DFT results

compound & space group & functional & remark & highest Γ-point phonon frequency [1/cm] \\
\hline
Na2LiSn & P63/mmc & PET-OMat-S (machine-learned potential) & without LO-TO splitting & 274 \\